## Ba2 Na3 Pa1 Te6 (C2/m)
r2SCAN+rVV10 results
avg. Bader charge (Na): 0.86 e
avg. Bader charge (Ba): 1.39 e
avg. Bader charge (Pa): 1.96 e
avg. Bader charge (Te): -1.22 e

## Cu2 La3 Si4 Zn2 (Immm)
r2SCAN results
remark: metallic, and in good metals electrons carry most of the heat
B/G: 1.45
longitudinal sound velocity: 5.42 km/s
transverse wave speed cT: 3.25 km/s
vm: 3.59 km/s
Debye temperature: 395 K
glass limit of κ_lat: 0.90 W/(m K)